Calculated properties

| Formula | Symmetry | Theory | Result |
|---|---|---|---|
| ordered NbAs0.5P0.5 | No. 7 | SevenNet-0 (machine-learned potential) | unit cell volume (8 atoms) 137.2 Å³ |
| In2HfBr2I4 | No. 12 | hybrid DFT (HSE06) | volume of the conventional unit cell 728.4 Å³; number of formula units Z 2 |
| Y5Sb4Se | No. 87 | DFT (r2SCAN) | conventional cell volume 575.0 Å³; number of atoms in the cell 20 |
| Na2CdGeSe3S | No. 8 | DFT-PBEsol | unit cell volume 366.9 Å³; number of atoms in the cell 16 |
| FePtNi | Imm2 | DFT-PBEsol | cell volume 74.46 Å³; number of formula units Z 2; volume per atom 12.41 Å³ |
| In2Ga2AsSb3 | No. 156 | DFT (LDA) | cell volume V (8 atoms) 237.0 Å³ |
| ordered Sc0.5Al0.5N | No. 12 | DFT (r2SCAN) | unit-cell volume (16 atoms) 185.2 Å³ |
| Cu2In | Cmcm | PET-MAD-S 1.6 (machine-learned potential) | unit cell volume (12 atoms) 178.4 Å³; volume per atom 14.87 Å³ |
| Cs4Cr6S7 | No. 38 | r2SCAN+rVV10 | unit-cell volume (Z = 2) 900.0 Å³ |
| PbSi5C2Ge4 | No. 6 | GFN1-xTB (tight binding) | unit cell volume (12 atoms) 238.1 Å³ |
| LaRhAl4Si2 | No. 123 | PET-OMAD-S (machine-learned potential) | volume of the unit cell (8 atoms) 142.1 Å³ |
| SrIrZn | No. 74 | DFT-PBEsol | unit cell volume 227.4 Å³; number of atoms in the cell 12 |
| ordered Ba0.5Sr0.5Ni3 | No. 156 | DFT-PBE | unit cell volume (24 atoms) 427.0 Å³ |
| Al2TeSe4 | No. 87 | r2SCAN+rVV10 | unit-cell volume (14 atoms) 361.9 Å³ |
| V2CSe2 | No. 164 | DFT (r2SCAN) | unit cell volume 77.45 Å³; number of formula units Z 1; volume per atom 15.49 Å³ |
| Ru3PtRh2 | No. 156 | PET-OMat-S (machine-learned potential) | cell volume V 85.21 Å³; number of formula units Z 1; volume per atom 14.20 Å³ |
| CaMoN2 | P63/mmc | DFT (r2SCAN) | unit cell volume (8 atoms) 90.38 Å³; volume per atom 11.30 Å³ |
| VNi2B4 | No. 71 | DFT (r2SCAN) | volume of the conventional unit cell (14 atoms) 110.2 Å³; volume per atom 7.870 Å³ |
| Sr6AsP3 | No. 8 | PET-OMAD-S (machine-learned potential) | unit cell volume 601.8 Å³; number of formula units Z 2; volume per atom 30.09 Å³ |
| Pt2Au | No. 164 | DFT-PBEsol | unit-cell volume (Z = 1) 46.73 Å³; volume per atom 15.58 Å³ |
| Cr3MnAl2 | No. 99 | DFT (r2SCAN) | unit cell volume (Z = 1) 81.90 Å³ |
| Sc3As2Se | Immm | DFT-PBEsol | conventional cell volume (12 atoms) 237.0 Å³ |
| rock-salt tantalum monocarbide | No. 225 | LAK | unit cell volume (8 atoms) 90.73 Å³ |
| TiBe4Al | No. 216 | DFT (r2SCAN) | conventional cell volume 255.4 Å³; number of formula units Z 4 |